Simulation summary

At the r2SCAN with HSE06 band edges level, a-HfO2 with a crystalline ReW metal gate, interfacial oxygen 4.5 nm⁻² (remark: a learned potential made the glass; doubtful) shows a hole barrier of 3.276 eV.
According to LDA, BaScPt2Zn (space group No. 119) (remark: doubtful: it includes the strain energy of another functional's geometry) has a formation energy of -0.8 eV/atom.
At the r²SCAN level, HfTi4Bi (space group No. 12) shows a shear modulus of 56.1 GPa, a Young's modulus of 142 GPa, a Poisson ratio of 0.27, a density of 8.30 g/cm³, a hydrostatic bulk modulus of 103 GPa and a universal anisotropy index of 0.99.
According to r²SCAN, LaHfTaO6 (space group P-31c) has an energy above hull of 49 meV/atom, a cohesive energy of 7.49 eV/atom, a density of 7.65 g/cm³ and a formation energy with spin-orbit coupling of -3.564 eV/atom.
At the r²SCAN level, Ti4CrMnInSb (space group No. 25) shows a largest atomic moment of 3.41 μB, a magnetisation of 0.07 T and a size of the spin polarisation at Fermi level of 54 %.
According to r2SCAN+rVV10, RbNaOsCl6 (space group No. 5) has a theoretical band gap of 0.5 eV.
At the HSE06+D3(BJ) level, AgO2F (space group No. 20) (remark: doubtful) shows a theoretical smallest direct gap of 0.651 eV.
At the r²SCAN level, SrLaPt2 (space group No. 11) shows a field gradient Vzz (Sr) of -2.51 ×10²¹ V/m², a field gradient's asymmetry (Sr) of 0.46, a quadrupole coupling size (Sr) of 18.5 MHz, a highest NQR line (Sr) of 3.03 MHz and a field gradient Vzz (La) of 1.17 ×10²¹ V/m².
At the r2SCAN+rVV10 shifted to the HSE06 gap level, K2PbZnCl6 (space group No. 148) shows a refractive index at long wavelengths of 1.84, an electronic permittivity of 3.39, a refractive index at 589 nm of 1.89, a birefringence at long wavelengths of 0.040, a birefringence at 589 nm of 0.044 and a Abbe number of 24.
At the r2SCAN+rVV10 level, K3Y3TeS8 (space group R-3m) shows an electrons per atom (filled shells, K 3p) of 6.0, a band centre from the valence band top (filled shells, K 3p) of -13.06 eV, an electrons per atom (filled shells, Y 4d) of 1.7, an electrons per atom (filled shells, Te 5s) of 2.0, a band centre from the valence band top (filled shells, Te 5s) of -10.82 eV and an electrons per atom (filled shells, Te 5p) of 2.9.
According to r²SCAN, Sr3PtCu (space group No. 11) has a resistivity times mean free path along worst axis of 31.0 ×10⁻¹⁶ Ω m².
At the HSE06+D3(BJ) level, Ca2CdIBr5 (space group No. 8) shows a theoretical smallest direct gap of 3.967 eV.
At the r2SCAN+U level, copper(II) tantalate (space group No. 71) shows a Neel temperature of 11 K, a mean field temperature of 17 K, a Curie Weiss temperature of -25 K, a magnon bandwidth of 14 meV and a fastest magnon speed of 5.8 km/s.
According to HSE06, BaGa4O7 (space group Pmn21) (-1% biaxial strain in the (001) plane) has a volume of 15 Å³/atom.
At the r²SCAN level, amorphous SiO2/HfO2 with a mixed-oxide dipole layer (50% B, 50% Ga) (remark: a learned potential made the glass) shows a threshold shift of -0.056 V, an added thickness of 2.12 Å and an energy per cation from its crystalline oxide of 0.214 eV.
At the r²SCAN level, bismuth oxysulfide (space group No. 58) shows an electron density of states mass of 0.24 m_e, an effective density of conduction states at 300 K of 2.9e+18 per cm³, a distance to the next conduction band of 0.58 eV, a hole mass of 1.0 m_e, a hole density of states mass of 3.0 m_e and an effective density of valence states at 300 K of 1.3e+20 per cm³.